| formula | symmetry | functional | calculated band gap Eg [eV] |
|---|---|---|---|
| orthorhombic RaAg2GeSe4 | I222 | HSE06 hybrid DFT | 1.10 |
| orthorhombic NpSCl | Pmmn | HSE06 hybrid DFT | 2.86 |
| monoclinic Cu2Se3S | Pm | HSE06 hybrid DFT | 0.00 |
| orthorhombic Tl2AgBr3Cl | Amm2 | HSE06 hybrid DFT | 0.81 |